Compound, Symmetry, System, Functional, Remark, Result
CrNb15O13, P4/mmm, -, "r2SCAN+DMFT at 600 K, paramagnetic", -, "mass enhancement by DMFT 1.13; electronic heat capacity coefficient γ by DMFT, per formula unit 26.6 mJ/(mol K²); instantaneous local moment by DMFT 1.8 μB; lasting local moment by DMFT 0.26 μB; paramagnet's gap by DMFT 0.0 eV"
scheelite-type SrMoO₄, #88, under biaxial strain of +3% in the (100) plane, DFT-r2SCAN, -, calculated smallest direct gap 4.136 eV
K₂MgGeTe₄, #121, -, r2SCAN+rVV10, -, bulk modulus 22 GPa
SrMg₂F₆, #162, -, DFT-PBEsol, -, lowest optical phonon at the zone centre (negative if imaginary) 104.4 cm⁻¹; mean electronic relative permittivity 2.025; long-wavelength refractive index (mean over directions) 1.423; birefringence (extraordinary less ordinary index) 0.000
SnPb₂Se₃, #164, -, MACE-MPA-0 (machine-learned potential), -, bulk modulus 45 GPa
"F-43m AlAs(110) grown on P2₁/c Ca₃WO₆(001), coincidence cell 4", -, -, r2SCAN+rVV10, -, work of separation 1.53 J/m²; shortest distance across 1.77 Å; interface dipole 2.40 eV
LaTaN₂S, #99, -, DFT-r2SCAN, without LO-TO splitting, highest zone-center phonon 594 cm⁻¹
PdSbAs, #198, -, DFT-r2SCAN, -, plasma frequency 2.51 eV; rms Fermi velocity 4.45 ×10⁵ m/s; resistivity times mean free path 36.9 ×10⁻¹⁶ Ω m²
Fd-3m Si(111) grown on Cm ScAl₃N₄(010) [wurtzite (11-20)], -, -, r2SCAN+rVV10, -, shortest distance across 1.78 Å; interface dipole 1.98 eV
Sr2Ag6InGa, C2/m, -, DFT-r2SCAN, -, states at the Fermi level per eV per atom of its element (Sr 4d) 0.39; states at the Fermi level per eV per atom of its element (Ag 4d) 0.036; states at the Fermi level per eV per atom of its element (In 5s) 0.041; states at the Fermi level per eV per atom of its element (In 5p) 0.61; states at the Fermi level per eV per atom of its element (Ga 4s) 0.048; states at the Fermi level per eV per atom of its element (Ga 4p) 0.57
Bi₂TeI, #166, conduction electrons, r2SCAN + SOC, "The undoped crystal's own electrons and holes change the coefficient by 10 μV/K or more up to 10²⁰ per cm³ at 300 K, up to 10²⁰ at 600 K and up to 10²⁰ at 900 K, and the second set's often at heavier doping and lower temperature too. Those values hang on the overlap, and on giving electrons and holes the same relaxation time. r2SCAN can close a real gap. HSE06 gives these bands no gap", Seebeck coefficient at 900 K (doping 1e+20 per cm³) -17 μV/K; Seebeck coefficient at 900 K (doping 1e+21 per cm³) -45 μV/K
CuPtPS2, Cmc21, electrons, r2SCAN + SOC, "The undoped crystal's own electrons and holes change the coefficient by 10 μV/K or more up to 10¹⁹ per cm³ at 300 K, up to 10²⁰ at 600 K and up to 10²⁰ at 900 K, and the second set's often at heavier doping and lower temperature too. Those values hang on the gap, and on giving electrons and holes the same relaxation time. r2SCAN usually makes a gap too narrow. HSE06 gives these bands a gap of 0.71 eV", Seebeck coefficient at 300 K (doping 1e+18 per cm³) -177 μV/K; Seebeck coefficient at 300 K (doping 1e+19 per cm³) -280 μV/K; Seebeck coefficient at 300 K (doping 1e+20 per cm³) -162 μV/K; Seebeck coefficient at 300 K (doping 1e+21 per cm³) -78 μV/K